At the GGA-PBEsol level, LaLuAg2Cu2Zn6 (Imm2) (-1.6% biaxial strain in the (010) plane) shows a N(E) within ~0.4 eV of E_F of 0.438 states/eV per atom, an E(ε) − E(0) of 4.903 meV atom⁻¹ and a mean in-plane normal stress in the tension-positive convention of -3.041 GPa.

At the SOGGA level, Pt5Se6Te4 (P-3m1) (uniaxial strain ∥ [1-100]: +1.5%) shows a N(E) within ~0.4 eV of E_F of 0.374 states/eV per atom.

At the GGA-PBEsol level, Ba3SrFe2Se9 (P3m1) (remark: not the ground state) shows a N(E) within ~0.4 eV of E_F of 0.692 states/eV per atom and a maximum local spin moment of 2.754 μB.

According to r²SCAN, a Pd_Cu center in Co3Cu (P-6m2) (25% Pd doping) has a N(E) within ~0.4 eV of E_F of 0.729 states/eV per atom, an electron spin polarization in an energy window around E_F of -62.19 %, a net spin magnetization integrated over the cell of 21.64 μB and a maximum local spin moment of 1.980 μB.

According to r2SCAN-L, TiCu2Al (Fm-3m) has a N(E) within ~0.4 eV of E_F of 0.459 states/eV per atom.

At the optPBE-vdW level, a Sc_Ti center in HfTiMoSi6 (P2) (substituted fraction x = 1/4) shows a N(E) within ~0.4 eV of E_F of 0.304 states/eV per atom.

According to r²SCAN, RhAl2 (Fm-3m) has a N(E) within ~0.4 eV of E_F of 0.431 states/eV per atom.

According to MS-B86bl, NbNi2Zn3 (P4/mmm) has a N(E) within ~0.4 eV of E_F of 0.534 states/eV per atom.

According to LDA, NiMn (Pmmn) has a N(E) within ~0.4 eV of E_F of 1.486 states/eV per atom.

At the vdW-DF2 level, Rh2CuAl8 (C2/m) shows a N(E) within ~0.4 eV of E_F of 0.302 states/eV per atom.

According to AM05, Cu3Ag6In2 (C2/m) has a N(E) within ~0.4 eV of E_F of 0.288 states/eV per atom.

According to GGA-PBEsol, Pt3PdCoNiSi3Ge3 (Pm) (superlattice, 1/1 stacking) has a N(E) within ~0.4 eV of E_F of 0.191 states/eV per atom.